formula & symmetry & case & method & result \\
\hline
Ni2BiS & Pmma & - & r2SCAN+rVV10 & 3d-projected electron count per Ni site in the occupied bands 8.9; occupied Ni 3d band center relative to the Fermi level -2.21 eV; 6s-projected electron count per Bi site in the occupied bands 1.9; occupied Bi 6s band center relative to the Fermi level -11.35 eV; 6p-projected electron count per Bi site in the occupied bands 3.1; occupied Bi 6p band center relative to the Fermi level -3.61 eV \\
cesium vanadium iodide CsVI3 & #194 & at 300 K & r2SCAN+U+rVV10 & cutoff frequency for 50% of the phonon heat transport 31 1/cm; cutoff frequency for 90% of the phonon heat transport 100 1/cm \\
C6Cs2FeMgN6 & #225 & - & r2SCAN & Cs-projected mean phonon frequency 39 1/cm; Mg-projected mean phonon frequency 313 1/cm; Fe-projected mean phonon frequency 362 1/cm; C-projected mean phonon frequency 742 1/cm; N-projected mean phonon frequency 545 1/cm \\
W-Ni-Ir compound WNi4Ir & #216 & - & r2SCAN with spin–orbit coupling & orbital moment per W atom (M ∥ a) 0.013 μ_B; orbital moment per Ni atom (M ∥ a) 0.015 μ_B; orbital moment per Ir atom (M ∥ a) 0.050 μ_B \\